At the MACE-MPA-0+D3(BJ) (machine-learned potential) level, Mg2SnTe3 (#71) shows a unit cell volume (Z = 2) of 327.4 Å³. At the r2SCAN+rVV10 level, Li2TbYTe4 (C2/m) shows a unit cell volume of 913.3 Å³ and a number of atoms in the cell of 32.